With DFT-PBEsol, we obtain for InAlGaNAs₂ in P1 a unit cell volume (Z = 1) of 117.9 Å³ and a volume per atom of 19.66 Å³.
With DFT-PBEsol, we obtain for ordered In₀.₈Al₀.₂P₀.₂As₀.₈ in Cm a cell volume V (20 atoms) of 528.6 Å³.
Calculations on ZrGeTe₃Se in Pmn2₁ with r²SCAN+rVV10 yield a unit cell volume (Z = 2) of 368.4 Å³.
Calculations on BaPbO3 in Imma with r²SCAN0 yield a unit cell volume (Z = 4) of 305.2 Å³ and a volume per atom of 15.26 Å³.
Calculations on LiHfIrSi in F4̄3m with SCAN+rVV10 yield a unit-cell volume (16 atoms) of 225.9 Å³.
With r²SCAN+rVV10, we obtain for K₄GeSe₄ in P4̄3n a volume of the conventional unit cell (72 atoms) of 2295 Å³ and a volume per atom of 31.87 Å³.
Calculations on Rb₂TlBiO₃ in P2₁3 with r²SCAN+rVV10 yield a volume of the unit cell of 651.3 Å³, a number of atoms in the cell of 28 and a volume per atom of 23.26 Å³.
With r²SCAN+rVV10, we obtain for Rb6O2Te in P-31m a unit cell volume (9 atoms) of 338.1 Å³.
With DFT-PBEsol, we obtain for BeNi in R3̄m a conventional cell volume (hexagonal axes) of 52.22 Å³ and a number of atoms in the cell of 6.
Calculations on manganese gallate (MnGa₂O₄) in Fd3̄m with DFT-r2SCAN yield a cell volume of 609.4 Å³ and a number of formula units Z of 8.
With DFT-r2SCAN, we obtain for TiNiPd2 in P4/mmm a unit cell volume (4 atoms) of 54.73 Å³.
With DFT-r2SCAN, we obtain for Re₄Rh₃Ge in P6̄m2 a volume of the conventional unit cell of 114.0 Å³, a number of atoms in the cell of 8 and a volume per atom of 14.25 Å³.
With DFT-r2SCAN, we obtain for LuMg₂Rh₅Bi₂ in R3̄m a conventional cell volume (hexagonal axes, 30 atoms) of 514.5 Å³.
Calculations on ordered CdS₀.₂Se₀.₄Te₀.₄ in R3m with DFT-PBE yield a unit cell volume (hexagonal axes, 30 atoms) of 948.3 Å³ and a volume per atom of 31.61 Å³.
Calculations on PdCuAl in Cmcm with DFT-r2SCAN yield a cell volume V (12 atoms) of 159.7 Å³.
Calculations on MgCdZnO₃ in P3̄m1 with SevenNet-l3i5 (machine-learned potential) yield a cell volume of 133.1 Å³ and a number of atoms in the cell of 12.
With DFT-r2SCAN, we obtain for YAu₂Si₂ in I4/mmm a conventional cell volume of 183.7 Å³ and a number of atoms in the cell of 10.
With DFT-r2SCAN, we obtain for VW₂ in Fmmm a unit cell volume of 180.5 Å³ and a number of atoms in the cell of 12.
Calculations on Pb₂SnSTeSe in Imm2 with DFT (LDA) yield a volume of the conventional unit cell (Z = 2) of 329.0 Å³.
Calculations on FeAl₂ in P4/mmm with DFT-r2SCAN yield a volume of the conventional unit cell (3 atoms) of 46.35 Å³.
With DFT-PBEsol, we obtain for PdB in Cmcm a volume of the unit cell of 81.16 Å³, a number of formula units Z of 4 and a volume per atom of 10.15 Å³.
With GFN1-xTB (tight binding), we obtain for Sn3Si in P-4m2 a volume of the unit cell of 122.5 Å³ and a number of formula units Z of 1.
With DFT-r2SCAN, we obtain for ZrReSi in P6̄2m a cell volume (Z = 3) of 144.1 Å³ and a volume per atom of 16.01 Å³.
With DFT-r2SCAN, we obtain for ScCrS₃ in P6₃22 a unit cell volume of 191.5 Å³ and a number of atoms in the cell of 10.
Calculations on TiReS4 in P-6m2 with PBE+D3(BJ) yield a unit cell volume of 105.7 Å³ and a number of formula units Z of 1.
With DFT-r2SCAN, we obtain for strontium hexafluorosilicate (SrSiF₆) in R3̄m a unit cell volume (hexagonal axes) of 279.4 Å³ and a number of atoms in the cell of 24.
Calculations on cristobalite-like GeSe2 in I-42d with DFT-PBEsol yield a volume of the conventional unit cell of 320.0 Å³ and a number of formula units Z of 4.
With MACE-MPA-0 (machine-learned potential), we obtain for TiCuNiAl in F4̄3m a unit cell volume of 211.4 Å³ and a number of atoms in the cell of 16.
Calculations on NaBiO₂ in P4mm with PBE+D3(BJ) yield a conventional cell volume of 60.81 Å³ and a number of formula units Z of 1.
With DFT-PBEsol, we obtain for AlInGaPSb₂ in C222₁ a unit cell volume (24 atoms) of 658.2 Å³.
Calculations on CoNi3Cu2 in P2/m with DFT-PBEsol yield a unit cell volume (Z = 1) of 64.00 Å³.
Calculations on Hf2NiZnN in P4/nmm with DFT-PBEsol yield a conventional cell volume (10 atoms) of 135.6 Å³.